Simulation summary

C10H6Tl2F4N4 (No. 12), at a pressure of 3 GPa
functional: HSE06+D3(BJ)
atomic volume: 10.8 Å3/atom

Ca2Ag5 (No. 72)
functional: revTPSS
atomic volume: 21.1 Å3/atom